Calculated properties

Task: estimate the r2SCAN result for the Mn-Ir-Al compound MnIr₃Al₂ (P3̄m1, No. 164) (remark: other calculations of this phase find no net moment).
Answer: total magnetic moment 4.26 μB/formula unit

Task: estimate the PBEsol result for cesium lithium rhenium oxide (Cs₂Li₄ReO₆) (P3̄m1, No. 164) (remark: another spin order may be lower).
Answer: total magnetic moment 1.00 μB/formula unit

Task: estimate the r2SCAN result for SrGeIrO6 (P312) (remark: the magnetic order is undecided).
Answer: total magnetic moment 0.00 μB/formula unit

Task: estimate the MGGAC result for the Mo-Rh-Al compound MoRh₂Al₃ (P4/mmm, No. 123) (remark: another spin order may be lower).
Answer: total magnetic moment 0.63 μB/formula unit

Q: What does PBEsol give for the Hf-Zr-Fe-Al compound HfZrFe₂Al₂ (P6̄2m, No. 189)?
A: The total magnetic moment is 0.03 μB/formula unit.

Task: estimate the r2SCAN result for Li3RhO4 (I4/mmm) (remark: another spin order may be lower).
Answer: total magnetic moment 2.17 μB/formula unit

Task: estimate the r2SCAN result for Cu3O4 (Imma).
Answer: total magnetic moment 0.00 μB/formula unit

Task: estimate the r2SCAN result for NaRh3Mn2O8 (R3m) (remark: another spin order may be lower).
Answer: total magnetic moment 7.99 μB/formula unit

Q: What does r2SCAN give for thorium hafnium titanium oxide (Th₁₄Hf₇TiO₄₄) (P1, No. 1)?
A: The total magnetic moment is 0.00 μB/formula unit.

Task: estimate the r2SCAN result for zirconium iron silicide (ZrFe₂Si₂) (I4/mmm, No. 139).
Answer: total magnetic moment 0.00 μB/formula unit

Q: What does r²SCAN+rVV10 give for PbLa₃Sb₄S₁₂ (P1, No. 1)?
A: The total magnetic moment is 0.00 μB/formula unit.

Task: estimate the r2SCAN result for manganese cobalt rhodium silicide (MnCoRhSi) (F4̄3m, No. 216).
Answer: total magnetic moment 5.0 μB/formula unit

Task: estimate the r2SCAN result for Co4PdCu (P-6) (remark: another spin order may be lower).
Answer: total magnetic moment 7.65 μB/formula unit

Task: estimate the HSE06+D3 result for rhodium silicide (Rh₂Si) (Pnma, No. 62).
Answer: total magnetic moment 0.34 μB/formula unit

Q: What does HSE06 give for Fe3Co4Ge (P4/mmm)?
A: The total magnetic moment is 16.0 μB/formula unit.

Task: estimate the WC result for strontium chromium oxide (Sr₂CrO₄) (Fmmm, No. 69) (remark: not the ground state).
Answer: total magnetic moment 0.00 μB/formula unit

Q: What does HSE06 give for PbSb2O6-type MnSb₂O₆?
A: The total magnetic moment is 0.00 μB/formula unit.

Task: estimate the r²SCAN+rVV10 result for Cd₃ClF₅ (P2/m, No. 10).
Answer: total magnetic moment 0.00 μB/formula unit

Task: estimate the r2SCAN result for the Ta-Pd-Pt compound TaPd₂Pt (I4/mmm, No. 139).
Answer: total magnetic moment 0.00 μB/formula unit

Task: estimate the BLYP result for the Co-Au-Ni compound CoAuNi (I4mm, No. 107) (remark: another spin order may be lower).
Answer: total magnetic moment 2.43 μB/formula unit

Q: What does r²SCAN+rVV10 give for potassium yttrium oxide (KYO₂) (R3̄m, No. 166)?
A: The total magnetic moment is 0.00 μB/formula unit.

Q: What does r²SCAN+U give for CuCoF3 (P-1) (remark: the magnetic order is undecided)?
A: The total magnetic moment is 0.12 μB/formula unit.

Q: What does MVS give for the Ru-Rh-Ni compound RuRh₄Ni (Amm2, No. 38) (remark: another spin order may be lower)?
A: The total magnetic moment is 2.33 μB/formula unit.

Task: estimate the r²SCAN+rVV10 result for lanthanum osmium beryllium iodide (La₂Os₂Be₂I) (I4/mmm, No. 139).
Answer: total magnetic moment 0.00 μB/formula unit

Q: What does PBE give for cobalt arsenide (CoAs) (Pnma, No. 62)?
A: The total magnetic moment is 0.25 μB/formula unit.

Task: estimate the vdW-DF-C09 result for iridium vanadium oxide (IrV₃O₈) (C2/m, No. 12) (remark: another spin order may be lower).
Answer: total magnetic moment 1.72 μB/formula unit

Q: What does r2SCAN give for KZr3N4 (R-3m)?
A: The total magnetic moment is 0.00 μB/formula unit.

Task: estimate the r²SCAN+rVV10 result for rubidium lead magnesium chloride (Rb₂PbMgCl₆) (Fm3̄m, No. 225).
Answer: total magnetic moment 0.00 μB/formula unit

Task: estimate the r²SCAN+rVV10 result for barium cadmium telluride (BaCdTe₂) (I4/mcm, No. 140).
Answer: total magnetic moment 0.00 μB/formula unit

Q: What does HSEsol give for radium cadmium arsenide (RaCd₂As₂) (P3̄m1, No. 164)?
A: The total magnetic moment is 0.00 μB/formula unit.

Task: estimate the r²SCANh result for yttrium scandium oxide (YSc₃O₆) (Ia3̄, No. 206).
Answer: total magnetic moment 0.00 μB/formula unit

Task: estimate the r2SCAN result for the Fe-Al compound Fe₄Al₁₁ (P1̄, No. 2).
Answer: total magnetic moment 3.03 μB/formula unit